First-principles data

PBEsol gives orthorhombic NbPt in Pnma (same cell size and shape as NbCo) an average DOS within approximately ±0.4 eV of the Fermi level of 0.656 states/eV per atom, a Hill-averaged shear modulus G_H of 127.3 GPa, a Young's modulus E in the Hill approximation of 352.0 GPa, a Poisson's ratio (Voigt–Reuss–Hill average) of 0.382, a v_L (polycrystal) of 6.170 km/s and a shear sound speed (polycrystalline) of 2.695 km/s.
PBEsol predicts that orthorhombic Mg2O3Zn in Immm has a cell volume per atom of 9.5 Å³ per atom.
r2SCAN predicts that monoclinic Al2GeS4 in C2/m has a hole eff. mass (10° from a) of 0.18 m_0, a m_h* (∥ b) of 0.22 m_0 and a valence-band hole effective mass at an angle of 10° to the reciprocal axis c* of 1.4 m_0.
r2SCAN gives monoclinic CNTaTi in C2/m a calculated density of 10.19 g cm⁻³, a mean NN distance of 2.163 Å, a length of lattice vector a of 10.19 Å, a lattice parameter b of 3.082 Å, a lattice constant c of 5.369 Å and a β (conventional cell) of 100.1 °.
r2SCAN+U predicts that rhombohedral NiO13Te6 in R-3 (temperature: 600 K) has a lattice contribution to the thermal conductivity along a within one grain of size 100 nm of 1.2 W m-1 K-1, a lattice contribution to the thermal conductivity along b within one grain of size 100 nm of 1.2 W m-1 K-1 and an intragrain lattice thermal conductivity along c for a grain size of 100 nm of 0.96 W m-1 K-1.
r2SCAN gives tetragonal CdMoNpO6 in P42nm an electron band mass of 3.10 m_0.
r2SCAN gives tetragonal CaPPt in I41md a spectral reflectance R(λ) at 450 nm of 37 %, a spectral reflectance R(λ) at 550 nm of 45 %, a spectral reflectance R(λ) at 633 nm of 39 % and a spectral reflectance R(λ) at 650 nm of 38 %.
PET-OMat-S (machine-learned potential) gives tetragonal Co2La2O3S2 in I4/mmm (remark: not the ground state) a Hill-averaged shear modulus G_H of 42.74 GPa, a Young's modulus E in the Hill approximation of 109.1 GPa, an elastic stiffness constant C11 of 178.2 GPa, an elastic stiffness constant C12 of 80.95 GPa, an elastic stiffness constant C13 of 45.64 GPa and an elastic stiffness constant C33 of 89.83 GPa.
r2SCAN predicts that orthorhombic RhScSi in Pnma has a total magnetic moment per atom of 0.00 μB per atom.
r2SCAN+rVV10 gives rhombohedral Ca2GaRh in R3m a hyperbolic window width of 0.00 eV and a mean ε2 over 800–2500 nm (interband only, no Drude term) of 19.
rVV10 gives Ag2TeI6 in R-3 (remark: without LO-TO splitting) an ω_max(Γ) of 139 cm⁻¹.
DD-RSH-CAM gives Se substituting for Sb in cubic Pa3Rh3Sb4 in I-43d (remark: further charges may be stable) a donor level (+/0) above E_v of 0.24 eV and a donor ionization energy (+/0) of 0.49 eV.
r2SCAN with HSE06 band edges gives a native O interstitial in orthorhombic Al2Ba2O5 in Imma (remark: further charges may be stable; The perfect crystal gains by a distortion that a defect or a carrier set off in another calculation, so it is probably unstable at 0 K, and these numbers are for the undistorted form) a ZPL energy for electron capture by the -1 charge state of 2.62 eV, a structural relaxation energy after a defect of charge -1 captures an electron of 1.53 eV, a mean energy of the phonons coupled to electron capture by a center of charge -1 of 55 meV, a Huang–Rhys factor (lower bound) for electron capture in the -1 charge state of 27.7, a classical ΔE_b for nonradiative electron capture at charge -1 of 0.19 eV and a photoluminescence peak energy for radiative recombination of a conduction-band electron with the defect in charge state -1 of 1.09 eV.
r2SCAN+rVV10, from the optical spectrum gives orthorhombic In3Sc7 in Cmmm (wavelength: 633, thickness: 10) an ω_p,intra of 1.44 eV.
HSE06 gives rhombohedral CaO6TeZn2 in R3 a high-frequency dielectric constant of 3.60, a n of 1.90, a Δn of 0.038, a below-gap reflectance of 0.096 and an α_el of 13.1 Å³ per formula unit.
r2SCAN gives orthorhombic N2PdZr4 in Cmcm a bulk modulus B of 186 GPa.
r2SCAN predicts that Sr2RhPt3Sn4 in P-4m2 has a strontium 4d density of states at the Fermi energy per eV per strontium atom of 0.43, a rhodium 4d density of states at the Fermi energy per eV per rhodium atom of 1.16, a platinum 5d density of states at the Fermi energy per eV per platinum atom of 0.33, a tin 5s density of states at the Fermi energy per eV per tin atom of 0.040 and a tin 5p density of states at the Fermi energy per eV per tin atom of 0.46.
r2SCAN predicts that K3SbO4 in P2/c has an electron band mass of 0.43 m_0.
MACE-MPA-0 (machine-learned potential) gives a neutral Mg-on-Rh antisite in hexagonal In3Mg3NiRh2 in P-62m (27-atom supercell, referenced to the pure elements) an energy of formation of 0.78 eV.
r2SCAN+U gives monoclinic MnNa2O8SrV2 in P21/c a mean-field ordering temperature of 9.4 K and an asymptotic Curie temperature of 7.8 K.
r2SCAN gives monoclinic In3S6Sc in P21/m a max. phonon frequency of 361 cm⁻¹, a highest LO phonon frequency at Γ of 361 cm⁻¹, a mean vibrational frequency of 192 cm⁻¹, a Debye temperature from the mean phonon frequency of 368 K, a largest phonon band gap of 9 cm⁻¹ and a zero-point energy of 35.6 meV per atom.
r2SCAN gives Au2Zn8In in C2/m an Au 5d orbital occupancy per atom of 9.8, a centroid of the occupied Au 5d PDOS (E_F = 0) of -5.41 eV, a Zn 3d orbital occupancy per atom of 10, a centroid of the occupied Zn 3d PDOS (E_F = 0) of -7.83 eV, an In 5s orbital occupancy per atom of 1.6 and a centroid of the occupied In 5s PDOS (E_F = 0) of -5.71 eV.
HSE06 gives the AlGaAs2(112) [zincblende (110)]/ZnSnP2(110) heterointerface, fit 3 (remark: not checked against measurements) a valence band step from ZnSnP2 to AlGaAs2 of 0.09 eV and a conduction band step from ZnSnP2 to AlGaAs2 of 0.13 eV.
r2SCAN+rVV10 predicts that a V3Ge(100)/trigonal GeO2(10-11) junction (remark: this method failed a lab check: work of separation) has a W_sep of 2.68 J/m2.
r2SCAN+rVV10 gives CuS2Cl in P21/c an overall nucleus-to-nucleus thickness of the 2D sheet of 2.85 Å, a centre-to-centre layer separation in the crystal of 4.93 Å and a nearest atom-pair distance across the interlayer gap of 3.48 Å.
r2SCAN+U+rVV10 predicts that CsK2MnCl6 in P21/c has a formation energy of -1.86 eV per atom.
LDA gives LuZn in Pm-3m (on the lattice of ScZn) an average DOS within approximately ±0.2 eV of the Fermi level of 0.998 states/eV per atom, an average electron speed at the Fermi level of 3.099 10⁵ m/s, a Hill-averaged shear modulus G_H of 48.53 GPa, a Young's modulus E in the Hill approximation of 129.2 GPa, an elastic stiffness constant C11 of 158.1 GPa and an elastic stiffness constant C12 of 111.9 GPa.
r2SCAN predicts that Y3Cu2 in Cmmm (remark: metallic, and in good metals electrons carry most of the heat) has a B/G ratio of 2.83, a longitudinal speed of sound of 4.01 km/s, a shear sound velocity of 1.96 km/s, an average sound speed v_avg of 2.21 km/s, a Debye temperature θ_D of 227 K and a minimum lattice thermal conductivity of 0.53 W m-1 K-1.
r2SCAN+rVV10 predicts that an AgTaF6(001)/monoclinic BiVO4(010) junction has a W_sep of 0.691 J/m2, a smallest cross-interface atomic separation of 2.29 Å and an interface dipole potential of -0.349 eV.
r2SCAN predicts that the orthorhombic Cd3Cs2Te4 (123) surface in Ibam has a surface energy γ of 0.22 J/m2.
r2SCAN+rVV10 gives the 121Sb Mössbauer parameters of hexagonal GeSb2Te4 a Sb isomer shift relative to InSb of -6.03 mm/s.
r2SCAN predicts that NbWIr6 in P4/mmm has a mean atoms-in-molecules (AIM) charge on Nb of 1.66 e, a mean atoms-in-molecules (AIM) charge on W of 1.36 e and a mean atoms-in-molecules (AIM) charge on Ir of -0.50 e.